According to r2SCAN, BiZrGe2O8 [I-4m2] (remark: has imaginary modes) has a most imaginary phonon frequency of -244 cm-1.
According to r2SCAN, tetragonal Heusler Rh₂MnSb (remark: has imaginary modes) has a most imaginary phonon frequency of -18 cm-1 and a highest phonon frequency of 238 cm-1.
According to r2SCAN, SrY2PdO5 [P4/mbm] (remark: has imaginary modes) has a most imaginary phonon frequency of -96 cm-1, a highest phonon frequency of 748 cm-1 and a highest longitudinal phonon frequency at gamma of 747 cm-1.
At the r2SCAN level, Na₂ZrSi₄O₁₁ [C2/c] (remark: has imaginary modes) shows a most imaginary phonon frequency of -37 cm-1, a highest phonon frequency of 1185 cm-1 and a highest longitudinal phonon frequency at gamma of 1185 cm-1.